Computed values

crystal, space group, case, method, remark, E_g from paramagnetic DMFT optics [eV], 633 nm optical reflectivity within DMFT [%], optical spectral weight ratio SW_DMFT/SW_band (0.5 eV cutoff) [%], solar absorptivity of the planar metal surface from dynamical mean-field theory [%], "light transmittance τ_v (metal film, thickness 10 nm, DMFT) [%]"
Fe11O12, P-1, "double counting: fixed, bands: pbesol, kelvin: 600, wavelength: 633", PBEsol+DMFT at 600 K with no U on the anions and a fixed double counting, "as a metal, which may be false", 0.0, 25, 11, 73, 60